Within HSE06 with spin–orbit coupling, holes in luzonite-type Ga3InAs4 is found to have a Seebeck coefficient at 300 K (doping 1e+18 per cm³) of 440 μV/K, a Seebeck coefficient at 300 K (doping 1e+19 per cm³) of 249 μV/K, a Seebeck coefficient at 300 K (doping 1e+20 per cm³) of 98 μV/K and a Seebeck coefficient at 300 K (doping 1e+21 per cm³) of 35 μV/K.
Holes in BaZrV2O8 (P-3m1) was studied in HSE06 with spin–orbit coupling, where its Seebeck coefficient at 300 K (doping 1e+18 per cm³) equals 626 μV/K, its Seebeck coefficient at 300 K (doping 1e+19 per cm³) equals 428 μV/K, its Seebeck coefficient at 300 K (doping 1e+20 per cm³) equals 230 μV/K and its Seebeck coefficient at 300 K (doping 1e+21 per cm³) equals 74 μV/K.
Within r2SCAN with spin–orbit coupling, electrons in c-HfO2 is found to have a Seebeck coefficient at 300 K (doping 1e+18 per cm³) of -578 μV/K, a Seebeck coefficient at 300 K (doping 1e+19 per cm³) of -381 μV/K, a Seebeck coefficient at 300 K (doping 1e+20 per cm³) of -194 μV/K and a Seebeck coefficient at 300 K (doping 1e+21 per cm³) of -74 μV/K.
Within r2SCAN with spin–orbit coupling, holes in KH3PO3F (P21/c) (remark: The holes are so heavy that they may hop rather than move in bands, which the calculation assumes) is found to have a Seebeck coefficient at 300 K (doping 1e+18 per cm³) of 744 μV/K, a Seebeck coefficient at 300 K (doping 1e+19 per cm³) of 546 μV/K, a Seebeck coefficient at 300 K (doping 1e+20 per cm³) of 347 μV/K and a Seebeck coefficient at 300 K (doping 1e+21 per cm³) of 146 μV/K.
Within HSE06 with spin–orbit coupling, holes in VGaO4 (I-4) (remark: The holes are so heavy that they may hop rather than move in bands, which the calculation assumes) is found to have a Seebeck coefficient at 300 K (doping 1e+18 per cm³) of 847 μV/K, a Seebeck coefficient at 300 K (doping 1e+19 per cm³) of 649 μV/K, a Seebeck coefficient at 300 K (doping 1e+20 per cm³) of 451 μV/K and a Seebeck coefficient at 300 K (doping 1e+21 per cm³) of 254 μV/K.
Electrons in Au2BaTe2 (I4_1/amd) was studied in HSE06 with spin–orbit coupling, where its Seebeck coefficient at 300 K (doping 1e+18 per cm³) equals -433 μV/K, its Seebeck coefficient at 300 K (doping 1e+19 per cm³) equals -240 μV/K and its Seebeck coefficient at 300 K (doping 1e+20 per cm³) equals -82 μV/K.
Within r2SCAN with spin–orbit coupling, electrons in YOF (Pnma) is found to have a Seebeck coefficient at 300 K (doping 1e+18 per cm³) of -421 μV/K, a Seebeck coefficient at 300 K (doping 1e+19 per cm³) of -230 μV/K, a Seebeck coefficient at 300 K (doping 1e+20 per cm³) of -91 μV/K and a Seebeck coefficient at 300 K (doping 1e+21 per cm³) of -96 μV/K.
Holes in MoSc6O12 (R-3) was studied in HSE06 with spin–orbit coupling, where its Seebeck coefficient at 300 K (doping 1e+18 per cm³) equals 644 μV/K, its Seebeck coefficient at 300 K (doping 1e+19 per cm³) equals 448 μV/K, its Seebeck coefficient at 300 K (doping 1e+20 per cm³) equals 270 μV/K and its Seebeck coefficient at 300 K (doping 1e+21 per cm³) equals 132 μV/K.
Within HSE06 with spin–orbit coupling, electrons in GaYO3 (C2/c) is found to have a Seebeck coefficient at 300 K (doping 1e+18 per cm³) of -382 μV/K, a Seebeck coefficient at 300 K (doping 1e+19 per cm³) of -193 μV/K and a Seebeck coefficient at 300 K (doping 1e+20 per cm³) of -59 μV/K.
Electrons in PrSF (P4/nmm) was studied in r2SCAN with spin–orbit coupling, where its Seebeck coefficient at 300 K (doping 1e+18 per cm³) equals -390 μV/K, its Seebeck coefficient at 300 K (doping 1e+19 per cm³) equals -200 μV/K and its Seebeck coefficient at 300 K (doping 1e+20 per cm³) equals -62 μV/K.
Within HSE06 with spin–orbit coupling, holes in Cu2Ba2S3 (C2/m) is found to have a Seebeck coefficient at 300 K (doping 1e+18 per cm³) of 592 μV/K, a Seebeck coefficient at 300 K (doping 1e+19 per cm³) of 394 μV/K, a Seebeck coefficient at 300 K (doping 1e+20 per cm³) of 202 μV/K and a Seebeck coefficient at 300 K (doping 1e+21 per cm³) of 68 μV/K.
Holes in antifluorite Li2Te (Fm-3m) was studied in HSE06 with spin–orbit coupling, where its Seebeck coefficient at 300 K (doping 1e+18 per cm³) equals 509 μV/K, its Seebeck coefficient at 300 K (doping 1e+19 per cm³) equals 313 μV/K, its Seebeck coefficient at 300 K (doping 1e+20 per cm³) equals 137 μV/K and its Seebeck coefficient at 300 K (doping 1e+21 per cm³) equals 41 μV/K.
Within r2SCAN with spin–orbit coupling, holes in monoclinic RuP4 (remark: The undoped crystal's own electrons and holes change the coefficient by 10 μV/K or more up to 10¹⁹ per cm³ at 900 K, and the second set's often at heavier doping and lower temperature too. Those values hang on the gap, and on giving electrons and holes the same relaxation time. r2SCAN usually makes a gap too narrow. HSE06 gives these bands a gap of 1.49 eV) is found to have a Seebeck coefficient at 300 K (doping 1e+18 per cm³) of 598 μV/K, a Seebeck coefficient at 300 K (doping 1e+19 per cm³) of 402 μV/K, a Seebeck coefficient at 300 K (doping 1e+20 per cm³) of 218 μV/K and a Seebeck coefficient at 300 K (doping 1e+21 per cm³) of 77 μV/K.
Holes in Ag3PTe4 (Pmn2_1) was studied in r2SCAN with spin–orbit coupling (remark: The undoped crystal's own electrons and holes change the coefficient by 10 μV/K or more up to 10¹⁸ per cm³ at 300 K, up to 10¹⁹ at 600 K and up to 10²⁰ at 900 K, and the second set's often at heavier doping and lower temperature too. Those values hang on the gap, and on giving electrons and holes the same relaxation time. r2SCAN usually makes a gap too narrow. HSE06 gives these bands a gap of 0.52 eV), where its Seebeck coefficient at 300 K (doping 1e+20 per cm³) equals 66 μV/K and its Seebeck coefficient at 300 K (doping 1e+21 per cm³) equals 50 μV/K.
Holes in CuInZrSeS2 (Cmcm) was studied in r2SCAN with spin–orbit coupling (remark: The undoped crystal's own electrons and holes change the coefficient by 10 μV/K or more up to 10¹⁸ per cm³ at 600 K and up to 10¹⁹ at 900 K, and the second set's often at heavier doping and lower temperature too. Those values hang on the gap, and on giving electrons and holes the same relaxation time. r2SCAN usually makes a gap too narrow), where its Seebeck coefficient at 300 K (doping 1e+18 per cm³) equals 541 μV/K, its Seebeck coefficient at 300 K (doping 1e+19 per cm³) equals 347 μV/K, its Seebeck coefficient at 300 K (doping 1e+20 per cm³) equals 175 μV/K and its Seebeck coefficient at 300 K (doping 1e+21 per cm³) equals 48 μV/K.
Electrons in InAuBa2O4 (P4/mmm) was studied in HSE06 with spin–orbit coupling, where its Seebeck coefficient at 300 K (doping 1e+18 per cm³) equals -550 μV/K, its Seebeck coefficient at 300 K (doping 1e+19 per cm³) equals -354 μV/K, its Seebeck coefficient at 300 K (doping 1e+20 per cm³) equals -172 μV/K and its Seebeck coefficient at 300 K (doping 1e+21 per cm³) equals -49 μV/K.